Simulation summary

Crystal, Space group, Theory, Remark, Formation energy [eV/atom], measured
Pd2AgZn2, P4/mbm, DFT-r2SCAN, -, -0.39, -
As2 Mo3 P1, P-62c, DFT-HSE06, -, -0.43, -
TaAgGa2, P4/mmm, MACE-MPA-0 (machine-learned potential), -, -0.05, -
RuCo3Ni3, R3m, SevenNet-0 (machine-learned potential), -, 0.09, -
calcium cobalt oxide Ca3CoO6, C2, r2SCAN+U, -, -2.17, -
rocksalt cesium hydride, -, RPBE, -, -0.11, formation enthalpy -54.18 kJ/mol (298 K)
Ba3CoO6, C2/m, optB86b-vdW, doubtful: it includes the strain energy of another functional's geometry, -2.10, -
lithium gold gallium sulfide LiAuGa2S4, I-4, DFT-r2SCAN, -, -0.83, -
CsRbNiO2, Cmcm, DFT (LDA), -, -1.23, -
cesium silver hafnium sulfide Cs2Ag2HfS4, C222, r2SCAN+rVV10, -, -1.23, -
CrFe8, I4/mmm, DFT-r2SCAN, -, 0.02, -
francium manganese phosphide FrMnP, P4/nmm, r2SCAN+rVV10, -, -0.64, -
Na2 S3 Se1 Ta2, P3m1, DFT-r2SCAN, -, -1.30, -
Sc6N5, C2/m, DFT-r2SCAN, -, -2.02, -
zinc titanium nitride ZnTi4N3, P6_3/mmc, DFT-r2SCAN, -, -1.55, -
ordered ScGe0.5Si0.5, P2_1/m, DFT-r2SCAN, -, -0.87, -